Simulation summary

At the r²SCAN+rVV10 level, KCaInCl₄ [I4mm] shows a formation energy relative to the convex hull of 81 meV per atom, an E_coh of 3.67 eV/atom and a D_calc of 2.56 g/cm³. At the LDA level, Sc2IrCo [Fm-3m] shows a density of states within about 0.2 eV of the Fermi energy of 0.403 states/eV per atom, a mean Fermi speed of 3.909 10⁵ m/s, a largest single-site spin moment (m_max) of 0.000 μB and a spin polarisation in the vicinity of the Fermi level of 16.71 %. At the r²SCAN with HSE06 band edges level, a silicon interstitial in akimotoite (magnesium metasilicate) [R3̄] (in the growth that favours it most) shows a formation energy at the VBM for charge state +4 of -10.95 eV, a formation energy at the VBM for charge state +1 of 3.77 eV, a formation energy at the VBM for charge state 0 of 10.14 eV, a formation energy at the VBM for charge state -1 of 17.49 eV and a formation energy at the VBM for charge state -2 of 24.14 eV. At the HSE06 level, HgCdPo2 [R3m] shows a computed band gap with SOC of 0.00 eV.